* Ba₂TeS in P4/mmm: LDA cell volume 144.7 Å³, number of formula units Z 1
* CoFeP₂ in P2₁/c: r2SCAN cell volume 178.7 Å³, number of atoms in the cell 16
* Hf3ZrIn2 in P-3m1: r2SCAN cell volume 130.4 Å³, number of formula units Z 1
* LaMg₂Ba in Fm3̄m: PBEsol cell volume (Z = 4) 542.9 Å³
* Zn₃RhCa₂ in R3̄m: PET-MAD-S 1.6 (machine-learned potential) cell volume (hexagonal axes) 333.2 Å³, number of atoms in the cell 18
* PdRbCsCl₆ in F4̄3m: PBEsol cell volume 1006 Å³, number of atoms in the cell 36
* InLuS₃ in Cmc2₁: PET-OMAD-S+D3(BJ) (machine-learned potential) cell volume (20 atoms) 463.9 Å³, volume per atom 23.20 Å³
* Mg2BiI in R-3m: r2SCAN cell volume (hexagonal axes) 767.8 Å³, number of atoms in the cell 24, volume per atom 31.99 Å³